Simulation summary

At the PBEsol+DMFT level, Ag1 In1 Mn1 Te3 [P1] shows a largest lasting moment of a d shell in the paramagnet of 4.798 μB and a largest instantaneous moment of a d shell of 4.820 μB.
According to r2SCAN + spin-orbit coupling, conduction-band electrons in Be1 Se2 Zn1 [Pna21] has a Seebeck coefficient at 600 K (doping 1e+18 per cm³) of -520 μV/K, a Seebeck coefficient at 600 K (doping 1e+19 per cm³) of -340 μV/K, a Seebeck coefficient at 600 K (doping 1e+20 per cm³) of -219 μV/K and a Seebeck coefficient at 600 K (doping 1e+21 per cm³) of -103 μV/K.
According to LDA, As1 N1 O1 [I212121] has a bulk modulus of 44 GPa.
At the r²SCAN level, Nb1 Ru2 Si2 Zr1 [Pm] shows a volume of 15.3 Å³/atom.
According to r²SCAN, Al5 Ca2 [C2/m] has a volume of 21.6 Å³/atom.
At the HSE06 level, As1 Ba1 K1 S4 [P21/m] shows a calculated band gap of 2.92 eV.
According to Boltzmann equation in r2SCAN, stannite CZGSe [I-42m] (remark: without scattering by electrons) has a ratio of the best direction's lattice thermal conductivity to the worst's at 300 K by the Boltzmann equation in r2SCAN of 1.15, a lattice thermal conductivity in its worst direction at 300 K by the Boltzmann equation in r2SCAN of 6.33 W/(m K) and a mean lattice thermal conductivity at 300 K by the Boltzmann equation in r2SCAN of 6.96 W/(m K). Measurements on Cu2ZnGeSe4 (phase not stated) find a thermal conductivity of 3.21 W/(m K) (300 K).
At the r²SCAN level, Fe6RhPt [P4/mmm] shows a resistivity times mean free path along worst axis of 13.0 ×10⁻¹⁶ Ω m² and a spin polarisation of current of 67 %.
According to r²SCAN, orthorhombic calcium hafnium oxide has a lattice thermal conductivity in its best direction at 300 K by the Boltzmann equation in r2SCAN of 5.24 W/(m K).
At the r2SCAN+rVV10 with HSE06 band edges level, an iron atom occupying a magnesium lattice site (FeMg) in Mg3 S1 Se2 [Cc] (site 4a at 0.0 0.24 0.51) shows a transition level above valence band (+1/0) of 1.50 eV, a transition level below conduction band (+1/0) of 2.35 eV, a transition level above valence band (0/-1) of 3.62 eV and a transition level below conduction band (0/-1) of 0.23 eV.
At the r²SCAN level, C3 F1 S4 Sc8 [R-3m] shows a reflectance (450 nm) of 29 %, a reflectance (550 nm) of 31 %, a reflectance (633 nm) of 25 % and a reflectance (650 nm) of 23 %.
At the r²SCAN level, alpha-dicesium molybdate [Pnma] shows a gap slope with pressure of 20.1 meV/GPa, a calculated gap slope with log volume of -0.44 eV, a calculated least direct gap slope with log volume of -0.48 eV and a hydrostatic bulk modulus of 21.7 GPa.
At the PET-MAD-S 1.6 (machine-learned potential) level, F6 Hg1 Li1 Rb1 [P312] shows a lowest optical phonon at the zone centre (negative if imaginary) of 64.93 cm⁻¹.
At the r²SCAN level, Al1 Au1 Cu2 S4 [I-42m] shows a density of 5.23 g/cm³.
At the r2SCAN+rVV10 level, At2 Br1 Cs3 [P-3m1] shows a mean electron mass of 0.33 m_e.
At the revTPSS level, CoNiGeSi3 [R3m] (+1.6% uniaxial strain along [0001], other dimensions held) shows a calculated band gap of 0.00 eV.
At the r2SCAN+rVV10 level, SrVP [P4/nmm] shows a states at the Fermi level per eV per atom of its element (Sr 4d) of 0.18, a states at the Fermi level per eV per atom of its element (V 3d) of 0.30 and a states at the Fermi level per eV per atom of its element (P 3p) of 0.024.
According to r2SCAN+U, BaCeCl5 [C2/c] has an other spins edge below the valence band top of 1.39 eV and an other spins edge above the conduction band bottom of 0.87 eV.
At the r²SCAN level, Li1 O4 Pr1 Ti1 [P4/nmm] shows a mean electron mass of 0.92 m_e.
At the r2SCAN with HSE06 band edges level, a germanium atom occupying a boron lattice site (GeB) in B10 O21 Pb6 [P-1] (site 2i at 0.44 0.57 0.8, in the growth that favours it most) shows a formation energy with Fermi level at valence band top (charge 0) of 2.29 eV, a formation energy with Fermi level at valence band top (charge -1) of 3.71 eV, a formation energy with Fermi level at valence band top (charge -2) of 7.83 eV and a formation energy with Fermi level at valence band top (charge -3) of 12.16 eV.
According to r²SCAN, BaLaPd4In2 [P-6m2] has an electrons per atom (filled shells, Pd 4d) of 9.4, a band centre from the Fermi level (filled shells, Pd 4d) of -2.98 eV, an electrons per atom (filled shells, In 5s) of 1.3, a band centre from the Fermi level (filled shells, In 5s) of -5.89 eV, an electrons per atom (filled shells, In 5p) of 2.1 and a band centre from the Fermi level (filled shells, In 5p) of -2.54 eV.
According to r2SCAN+rVV10, I-4 Zr3Te(100) on Fm-3m MgO(100) has a shortest distance across of 2.22 Å.
At the PBEsol on HSE06 bands + spin-orbit coupling level, valence-band holes in wurtzite zinc(II) sulfide [P63mc] shows a conductivity mass at 300 K (a) of 1.0 m_e and a conductivity mass at 300 K (c) of 1.5 m_e.
According to r²SCAN, Al1 Mg1 Ni1 [Pnma] has a permittivity at 633 nm (ε1) of -9.9 and a permittivity at 633 nm (ε2) of 18.